Simulation summary

Compound; Space group; Theory; Unit cell volume [Å³]; Number of formula units Z; Volume per atom [Å³]
cubic Na2S; -; DFT-PBEsol; 275.5; 4; 22.95
Ba2Ag2USe5; C2/m; r²SCAN+rVV10; 561.6; 2; 28.08